Computed values

Within r2SCAN with spin–orbit coupling, Y6NiBr10 [P-1] (remark: The undoped crystal's own electrons and holes change the coefficient by 10 μV/K or more up to 10¹⁹ per cm³ at 600 K and up to 10²⁰ at 900 K, and the second set's often at heavier doping and lower temperature too. Those values, of which some even have their sign reversed, hang on the gap, and on giving electrons and holes the same relaxation time. r2SCAN usually makes a gap too narrow. HSE06 gives these bands a gap of 0.86 eV) is found to have a undoped conductivity over relaxation time (best conducting, 300 K) of 5e-05 ×10¹⁸ per Ω m s, a undoped conductivity over relaxation time (best conducting, 600 K) of 0.041 ×10¹⁸ per Ω m s, a undoped conductivity over relaxation time (best conducting, 900 K) of 0.45 ×10¹⁸ per Ω m s, a undoped conductivity over relaxation time (second, 300 K) of 4.3e-05 ×10¹⁸ per Ω m s, a undoped conductivity over relaxation time (second, 600 K) of 0.037 ×10¹⁸ per Ω m s and a undoped conductivity over relaxation time (second, 900 K) of 0.43 ×10¹⁸ per Ω m s.